First-principles data

When the 193Ir nuclear gamma resonance (NGR) spectrum of ScIr5Al4 (P4/mmm, tetragonal) is calculated with r2SCAN, the average Mössbauer isomer shift (IS) referenced to iridium metal is -0.10 mm/s.

When the 193Ir nuclear gamma resonance (NGR) spectrum of Ca2RhIr3As4 (P-4m2, tetragonal) is calculated with r2SCAN, the average Mössbauer isomer shift (IS) referenced to iridium metal is -0.10 mm/s.

We ran r2SCAN on the 193Ir Mössbauer spectrum of Nb5RuIr4 (P4/mmm) and found that its average Mössbauer isomer shift (IS) referenced to iridium metal is 1.08 mm/s.

We ran r2SCAN on the 193Ir nuclear gamma resonance (NGR) spectrum of La8Ir5Pd (I-4, tetragonal) and found that its average Mössbauer isomer shift (IS) referenced to iridium metal is 2.93 mm/s.

When the 193Ir Mössbauer spectrum of Mg2Ir12Si7 (P-6) is calculated with r2SCAN, the average Mössbauer isomer shift (IS) referenced to iridium metal is -0.43 mm/s.

We ran r2SCAN on the 193Ir nuclear gamma resonance (NGR) spectrum of La6Ir3As (P2_1/m, monoclinic) and found that its average Mössbauer isomer shift (IS) referenced to iridium metal is 3.51 mm/s.

We ran r2SCAN on the 193Ir nuclear gamma resonance (NGR) spectrum of Cr4RhIr7 (P-1, triclinic) and found that its average Mössbauer isomer shift (IS) referenced to iridium metal is 0.73 mm/s.

When the 193Ir nuclear gamma resonance (NGR) spectrum of Ca2Ir5Ga4 (Fmmm, orthorhombic) is calculated with r2SCAN, the average Mössbauer isomer shift (IS) referenced to iridium metal is -0.06 mm/s.

When the 193Ir nuclear gamma resonance (NGR) spectrum of Hf3Ir6Si5 (Pmmn, orthorhombic) is calculated with r2SCAN, the average Mössbauer isomer shift (IS) referenced to iridium metal is 0.06 mm/s.

When the 193Ir Mössbauer spectrum of MgTi2NiIr2Al2 (P-4m2) is calculated with r2SCAN, the average Mössbauer isomer shift (IS) referenced to iridium metal is 1.20 mm/s.

We ran r2SCAN on the 193Ir nuclear gamma resonance (NGR) spectrum of CrNi5Ir6 (C2/m, monoclinic) and found that its average Mössbauer isomer shift (IS) referenced to iridium metal is 0.72 mm/s.

We ran r2SCAN on the 193Ir Mössbauer spectrum of MgIr2Ge2 (P4/nmm) and found that its average Mössbauer isomer shift (IS) referenced to iridium metal is 0.20 mm/s.